Calculated properties

Formula; Space group; Functional; Result
Sc3Te2S2; C2/m; r2SCAN+rVV10; "shear modulus G 38 GPa; Young's modulus 96 GPa"
Nb10Ge6N; P-31m; DFT-r2SCAN; "shear modulus G 102 GPa; Young's modulus 261 GPa; Poisson's ratio 0.28; mass density 8.49 g cm⁻³; bulk modulus 198 GPa; universal anisotropy factor AU 0.07"
Sc3RuGa3Si2; P-62m; DFT-r2SCAN; "shear modulus G 74.2 GPa; Young's modulus 183 GPa; Poisson's ratio 0.24; mass density 5.48 g cm⁻³; bulk modulus 115 GPa; universal anisotropy factor AU 0.20"
anti-Ruddlesden-Popper Ba4Sb2O; -; DFT-r2SCAN; "shear modulus G 23 GPa; Young's modulus 57 GPa"
CuIn11W12O48; C2/m; r2SCAN+U; "shear modulus G 87 GPa; Young's modulus 230 GPa"
Pd2PtSn4; R-3m; DFT-r2SCAN; "shear modulus G 35.3 GPa; Young's modulus 95.6 GPa; Poisson's ratio 0.35; mass density 9.88 g cm⁻³; bulk modulus 109 GPa; universal anisotropy factor AU 0.57"
Nd3AgSiS7; P6_3; DFT-r2SCAN; "shear modulus G 36.5 GPa; Young's modulus 93.7 GPa; Poisson's ratio 0.28; mass density 4.95 g cm⁻³; bulk modulus 71.3 GPa; universal anisotropy factor AU 0.03"
Au4SnSb3; Imm2; DFT-r2SCAN; "shear modulus G 18.4 GPa; Young's modulus 51.7 GPa; Poisson's ratio 0.41; mass density 11.2 g cm⁻³; bulk modulus 90.6 GPa; universal anisotropy factor AU 0.97"